Simulation summary

compound, space group, theory, result
double perovskite Cs2KBiF6, -, r²SCAN shifted to the HSE06 gap, long-wavelength limit of the optical refractive index n∞ 1.55; electronic part of the relative permittivity (εel) 2.41; refractive index at 589 nm 1.57; Abbe number 49; direct absorption onset at α = 1 μm⁻¹ 6.48 eV; computed offset of the absorption onset above the band gap 0.17 eV
monoclinic K3HgF7, Cm, r²SCAN shifted to the HSE06 gap, long-wavelength limit of the optical refractive index n∞ 2.11; electronic part of the relative permittivity (εel) 4.44; Δn(λ → ∞) 0.923; double refraction for 589 nm light 1.900; direct absorption onset at α = 1 μm⁻¹ 1.47 eV
monoclinic As2TeSe2, C2/m, r²SCAN+rVV10 shifted to the HSE06 gap, long-wavelength limit of the optical refractive index n∞ 4.24; electronic part of the relative permittivity (εel) 18.0; refractive index at 589 nm 5.37; Δn(λ → ∞) 0.540; double refraction for 589 nm light 1.515; direct absorption onset at α = 1 μm⁻¹ 1.16 eV
monoclinic AgCdO2, C2/m, r²SCAN shifted to the HSE06 gap, long-wavelength limit of the optical refractive index n∞ 4.06; electronic part of the relative permittivity (εel) 16.5; Δn(λ → ∞) 2.501; double refraction for 589 nm light 1.867; direct absorption onset at α = 1 μm⁻¹ 0.96 eV